Calculated properties

| compound | symmetry | system | theory | remark | surface energy [J/m2] |
|---|---|---|---|---|---|
| SrCa8Sb6 | R-3 | (0001) surface, ending in 3 Ca over 3 Sb | r2SCAN+rVV10 | - | 0.58 |
| Th2PaAuAs2 | P-3m1 | (01-12) surface | r2SCAN+rVV10 | - | 1.15 |
| (100) MgIrZn$_2$ surface | I$\bar{4}$m2 | d$_{slab}$ = 3.8 Å | LDA | doubtful: it includes the strain energy of another functional's geometry | 1.61 |
| (011) ditungsten trinitride surface | Cm | - | r2SCAN | - | 2.40 |
| (100) Ca$_2$Pd$_3$Sb$_2$ surface | C2/m | d$_{slab}$ = 14.9 Å | optB88-vdW | doubtful: it includes the strain energy of another functional's geometry | 0.86 |
| (001) rubidium lanthanum tantalate surface | P4/mmm | - | r2SCAN | may be polar | 1.31 |
| (11$\bar{2}$0) sodium peroxide surface | P6$_3$/mmc | d$_{slab}$ = 9.2 Å | MACE-MPA-0 (machine-learned potential) | - | 0.70 |
| (001) Pb$_2$TiS$_4$ surface | Pbam | - | r2SCAN+rVV10 | - | 0.41 |
| (100) MgAgCu$_2$ surface | I$\bar{4}$m2 | d$_{slab}$ = 7.7 Å | PBEsol | - | 1.29 |
| B5P2AsSb2 | C2 | (100) surface, 15.3 Å film | PBEsol | - | 1.87 |
| (111) vacancy-ordered double perovskite cesium hexabromostannate surface | - | d$_{slab}$ = 12.5 Å | r2SCAN | - | 0.08 |
| ScNaGe2O6(110) surface | C2/c | - | r2SCAN | - | 0.87 |